## orthorhombic ordered W<sub>0.5</sub>Mo<sub>0.5</sub>Ge<sub>2</sub> (#65), (010) surface, 12.3 Å slab
HSE06 results
remark: doubtful: it includes the strain energy of another functional's geometry
surface energy: 1.84 J/m2

## tetragonal Ti-Ru-Rh compound Ti<sub>5</sub>Ru<sub>4</sub>Rh (#123), (110) surface, 6.5 Å slab
r²SCAN results
surface energy: 2.60 J/m2

## rhombohedral Sb<sub>3</sub>AsTe<sub>6</sub> (#160), (11-20) surface
r²SCAN results
surface energy: 0.34 J/m2

## Zn2Co3IrS8 (P-43m), (110) surface, no spin
r²SCAN results
remark: may be polar
surface energy: 1.08 J/m2

## cubic zirconium ruthenium carbide ZrRu<sub>3</sub>C (#221), (110) surface
r²SCAN results
surface energy: 2.86 J/m2

## tetragonal tantalum technetium oxide Ta<sub>2</sub>TcO<sub>7</sub> (#119), (114) surface
r²SCAN results
surface energy: 1.20 J/m2

## orthorhombic tantalum molybdenum silicide TaMoSi (#62), (100) surface, 10.2 Å slab
optB86b-vdW results
remark: doubtful: it includes the strain energy of another functional's geometry
surface energy: 3.32 J/m2

## FeGe (C2/m), (310) surface
r²SCAN results
surface energy: 1.39 J/m2

## monoclinic indium vanadium fluoride InVF<sub>4</sub> (#15), (31-1) surface, F termination above F and F
r²SCAN+U results
surface energy: 0.44 J/m2

## gadolinium iron oxide GdFeO3 (Pnma), (012) surface
r²SCAN results
surface energy: 1.41 J/m2

## rhombohedral platinum tantalum nitride PtTa<sub>11</sub>N<sub>12</sub> (#155), (10-10) surface
r²SCAN results
surface energy: 2.55 J/m2

## monoclinic ordered Sr<sub>0.5</sub>Ca<sub>0.5</sub>In<sub>2</sub>SbAs (#11), (001) surface
r²SCAN+rVV10 results
surface energy: 0.82 J/m2

## rhombohedral Zr-Mn-Fe compound Zr<sub>2</sub>MnFe<sub>3</sub> (#166), (11-20) surface
r²SCAN results
surface energy: 2.38 J/m2

## tetragonal Co-Ni-Cu compound Co<sub>3</sub>Ni<sub>4</sub>Cu (#123), (001) surface
r²SCAN results
surface energy: 2.05 J/m2

## rhombohedral titanium niobium oxide TiNb<sub>3</sub>O<sub>6</sub> (#148), (3-1-21) surface
r²SCAN+U results
surface energy: 1.15 J/m2

## triclinic W<sub>24</sub>N<sub>47</sub>Br (#1), (011) surface
r²SCAN results
remark: perhaps lowered by a distortion
surface energy: 1.47 J/m2